First-principles data

- Cu3In2PdZr2 (P-4m2, tetragonal): r²SCAN unscreened plasma frequency 4.0 eV, r.m.s. band velocity at the Fermi level 0.67 ×10⁶ m/s, ħω_ln 12 meV, coupling-weighted RMS phonon energy 15 meV, EPC constant λ × second moment of the phonon energy ⟨ω²⟩ 49 meV², energy below which phonons contribute 50% of the EPC constant λ 11 meV
- Ag2Al4Cu3Ti (Cm, monoclinic), substitutional cadmium impurity at the silver site (13-fold site), 1 in every 6 substituted: r2SCAN+SOC density of electronic states g(E) within roughly 0.4 eV on either side of the Fermi level 0.476 states/eV per atom
- W2O3 (R-3c): r2SCAN+U theoretical lowest direct bandgap 2.09 eV, theoretical energy gap including spin-orbit interaction 1.96 eV
- C18H10Cl2N2O (P-1): r2SCAN+rVV10 V_zz(O) -16.7 ×10²¹ V/m², asymmetry parameter η of the O EFG tensor 0.22, modulus of the oxygen nuclear quadrupole coupling e²Qq/h 10.4 MHz, position of the highest-frequency peak in the oxygen NQR spectrum 3.08 MHz
- interface between LaSi and ZnO (10-10): r2SCAN with HSE06 band edges (remark: this method failed its lab check) electron injection barrier -0.38 eV, hole injection barrier 2.88 eV
- C2V5Zn (Immm, orthorhombic): r2SCAN+rVV10 theoretical band gap E_g 0.00 eV
- Sr3IO6 (R-3): r²SCAN 5p orbital population per I atom (occupied states) 1.8, occupied I 5p band centre relative to the VBM -6.82 eV, 2p orbital population per O atom (occupied states) 5.1, occupied O 2p band centre relative to the VBM -3.36 eV
- Zr2RuRh (Fm-3m): GGA-PBEsol cell volume per atom 17.1 Å3/atom